Calculations on Cu3Zn2AsO6 (R-3c) (temperature: 300) with Boltzmann equation in r2SCAN yield a r2SCAN direction-averaged lattice thermal conductivity κ$_{L}$ at 300 K of 8.2 W m⁻¹ K⁻¹, a worst-direction phonon thermal conductivity k$_{ph}$ at 300 K (Boltzmann transport, r2SCAN) of 7.45 W m⁻¹ K⁻¹, a κ$_{L}$,max/κ$_{L}$,min at 300 K (r2SCAN, BTE) of 1.14, a mean ratio of phonon line width to phonon frequency at 300 K (DFT-BTE, r2SCAN) of 2.24 % and a relative coherence contribution to the lattice thermal conductivity at 300 K (BTE, r2SCAN) of 6.00 %.